DFT results

Crystal & Symmetry & Case & Functional & Conduction-band deformation potential [eV] \\
\hline
Zn5SeS4 & I-4m2 & - & strained cells' levels (r2SCAN, without spin-orbit coupling) & 6.4 \\
wurtzite GaP & P63mc & temperature: 900, bands: hse06, carriers: electrons, doping: 19 & strained cells' levels (r2SCAN, without spin-orbit coupling) & 5.0 \\
kesterite-type Ag2ZnGeS4 & - & - & strained cells' levels (r2SCAN, without spin-orbit coupling) & 5.5 \\
Cu2In2TeS3 & C2 & - & strained cells' levels (r2SCAN, without spin-orbit coupling) & 4.8 \\